Compound, Space group, System, observed, Functional, Remark, Result
1T-chromium diselenide, -, -, -, r²SCAN+rVV10, -, magnetization M 0.77 μB per atom
ScPtAl, P63/mmc, (10-13) surface, -, r2SCAN meta-GGA, -, specific surface energy 1.51 J m-2
Hf3Mn2Si4, C2/m, "under biaxial strain of +2.25% in the (001) plane, other dimensions fixed", -, PET-OMAD-S (machine-learned potential), -, energy relative to the unstrained structure 17.62 meV atom⁻¹; average in-plane stress (tensile positive) 7.953 GPa
NbCuF6, R-3, -, -, r2SCAN meta-GGA, -, ⟨ħω_LO⟩ 38 meV
CaZrPd2, P4/mmm, -, -, PBEsol+DMFT, -, maximum long-time d-shell magnetic moment in the paramagnetic phase 0.017 Bohr magnetons; largest instantaneous d-shell magnetic moment 0.696 Bohr magnetons; quasiparticle mass enhancement 1.005
Ca(BC4N4)2·3H2O, P-1, -, -, r²SCAN+rVV10, -, occupation n_2p per B atom 2.3; B 2p-band center vs. VBM (occupied states) -5.33 eV; occupation n_2p per C atom 2.5; C 2p-band center vs. VBM (occupied states) -2.62 eV; occupation n_2p per O atom 5.1; O 2p-band center vs. VBM (occupied states) -2.63 eV
Al8Ni4Mg, I4/mmm, -, -, r2SCAN meta-GGA, -, bulk modulus B 131 GPa
YAu2S4O16, C2/m, -, -, r2SCAN meta-GGA, -, C44 26.8 GPa; C55 20.7 GPa; C66 20.8 GPa; C15 15.2 GPa; C25 11.7 GPa; C35 13.0 GPa
AgTaF6, R-3, -, -, r²SCAN shifted to the HSE06 gap, -, refractive index at 589 nm (E ⊥ c) 1.54; nc(589 nm) 1.57
MgCdSe2, Cm, -, -, r²SCAN and r²SCAN+rVV10, signs depend on the cell's orientation, Pockels tensor component r11 2.58 pm/V; Pockels tensor component r42 -2.13 pm/V; Pockels tensor component r23 -2.05 pm/V; Pockels tensor component r31 -1.29 pm/V; Pockels tensor component r53 -1.24 pm/V; Pockels tensor component r62 -1.07 pm/V
SnNiMn(110) slab, F-43m, -, -, r2SCAN meta-GGA, -, work function Φ 4.34 eV
Zr2BN, Cmcm, interstitial Ag atom (Ag_{i}), -, r2SCAN meta-GGA, with one B atom pushed out of its site, V(host + one Ag atom) − V(host) 24.3 Å^3
TlRbGeS3, C2/m, -, -, r²SCAN+rVV10, -, G-modulus 8 GPa; modulus of elasticity in tension 21 GPa
AlGa3N4(010) [wurtzite (11-20)] with a XeIF7(001) overlayer, -, -, -, r²SCAN+rVV10 with HSE06 band edges, -, valence band offset Ev(XeIF7) − Ev(AlGa3N4) -3.29 eV; conduction band offset Ec(XeIF7) − Ec(AlGa3N4) -2.33 eV
IrPd5Se12, C2/m, -, -, r²SCAN+rVV10, -, shortest Ir–Se bond length 2.48 Å; shortest Pd–Se bond length 2.51 Å
Lu4C3, I-43d, -, -, HISS, -, calculated energy band gap 1.55 eV
Cu(111)–SnO2(100) (rutile structure) interface, -, -, "Cu on SnO2: Schottky barrier for electrons = 0.47 eV (298 K, photoresponse)", r²SCAN+rVV10 with HSE06 band edges, -, barrier height ΦBn -0.15 eV
Pu3Li4AsS8, R-3m, -, -, r2SCAN meta-GGA, -, energy above the ground-state hull 56 meV atom⁻¹; cohesive energy 4.23 eV/atom; mass density 5.49 g cm⁻³; heat of formation with spin-orbit effects included -1.554 eV/atom
Au(001)–LiGaO2(010) (β-NaFeO2 structure) interface, -, -, -, r²SCAN+rVV10 with HSE06 band edges, -, barrier height ΦBn 2.24 eV
P-3m1 AgScSe2(10-10) on I-42d CuInS2(101), -, -, -, r²SCAN+rVV10, -, work of separation W_sep 0.638 J m-2; closest atomic contact across the interface 2.51 Å; interface dipole -0.369 eV
NaScGe2O6, C2/c, -, -, r2SCAN meta-GGA, -, clamped-ion dielectric permittivity ε(∞) 3.26; lattice contribution to the static dielectric constant 6.08; index of refraction 1.81; birefringence Δn 0.031; optical reflectivity at photon energies below Eg 0.083; clamped-ion polarisability 12.7 Å³ per formula unit
Ti5Ge3N, P63/mcm, -, -, r2SCAN meta-GGA, -, formation energy from the elements -1.05 eV/atom
SnSe(100) [Pnma]/SnO2(100) junction, -, -, -, r²SCAN+rVV10, -, work of separation W_sep 0.55 J m-2; closest atomic contact across the interface 2.16 Å; interface dipole -1.81 eV
Mg6GeO8, Fm-3m, Mg vacancy, -, HSE06 hybrid DFT, -, (+/2+) CTL above the VBM 0.32 eV; (+/2+) CTL below the CBM 5.86 eV; (−/+) CTL above the VBM 1.36 eV; (−/+) CTL below the CBM 4.82 eV; (2−/−) CTL above the VBM 1.63 eV; (2−/−) CTL below the CBM 4.55 eV